{"compound": "tetragonal Ti2CTe2", "space_group": "I4/mmm", "method": "r2SCAN+rVV10", "volume of the conventional unit cell [Å³]": 225.9, "number of formula units Z": 2}
{"compound": "trigonal NbW3MoC5", "space_group": "P3m1", "method": "r2SCAN meta-GGA", "conventional cell volume (10 atoms) [Å³]": 106.1, "volume per atom [Å³]": 10.61}
{"compound": "rhombohedral TiAl (titanium monoaluminide)", "space_group": "R-3m", "method": "DFT (PBEsol)", "unit-cell volume (hexagonal axes, 6 atoms) [Å³]": 98.58}
{"compound": "LaBiO4", "space_group": "I41/a", "method": "r2SCAN meta-GGA", "volume of the unit cell (24 atoms) [Å³]": 359.4, "volume per atom [Å³]": 14.98}
{"compound": "monoclinic TlSbSeS", "space_group": "Pm", "method": "r2SCAN+rVV10", "cell volume V (4 atoms) [Å³]": 112.1, "volume per atom [Å³]": 28.03}
{"compound": "tetragonal Ti2MnAu9", "space_group": "P4/mmm", "method": "r2SCAN meta-GGA", "cell volume V (Z = 1) [Å³]": 208.2}
{"compound": "GaSbCl6", "space_group": "P21/c", "method": "r2SCAN+rVV10", "cell volume V (Z = 4) [Å³]": 910.1, "volume per atom [Å³]": 28.44}
{"compound": "monoclinic GeSi2N4", "space_group": "Pm", "method": "GFN1-xTB (tight binding)", "unit cell volume [Å³]": 165.4, "number of atoms in the cell": 14, "volume per atom [Å³]": 11.82}
{"compound": "tetragonal Np2Se5", "space_group": "P42/nmc", "method": "r2SCAN+rVV10", "cell volume (Z = 2) [Å³]": 323.8, "volume per atom [Å³]": 23.13}
{"compound": "Sr2MnFe3As4", "space_group": "P42/mcm", "method": "r2SCAN meta-GGA", "volume of the conventional unit cell [Å³]": 408.8, "number of formula units Z": 2}
{"compound": "monoclinic Cu2Al2SeS3", "space_group": "C2", "method": "MACE-MPA-0 (machine-learned potential)", "unit cell volume [Å³]": 314.0, "number of formula units Z": 2, "volume per atom [Å³]": 19.63}
{"compound": "InSbTe3", "space_group": "R3m", "method": "optB88-vdW", "unit cell volume (hexagonal axes, Z = 3) [Å³]": 501.6, "volume per atom [Å³]": 33.44}
{"compound": "trigonal Al2Ga4As3Sb3", "space_group": "P3m1", "method": "DFT (PBEsol)", "volume of the unit cell (Z = 1) [Å³]": 307.6}
{"compound": "rhombohedral PdPbF6", "space_group": "R-3m", "method": "r2SCANh", "unit cell volume (hexagonal axes, Z = 3) [Å³]": 318.3, "volume per atom [Å³]": 13.26}
{"compound": "orthorhombic Cs2Te3", "space_group": "Cmc21", "method": "MACE-MPA-0+D3(BJ) (machine-learned potential)", "remark": "doubtful: it relaxed to a cell whose proportions differ from the given one's by over 8%", "volume of the unit cell [Å³]": 915.3, "number of formula units Z": 4}
{"compound": "Au2In2Bi", "space_group": "P3m1", "method": "PET-OMat-S (machine-learned potential)", "unit cell volume [Å³]": 258.3, "number of formula units Z": 2}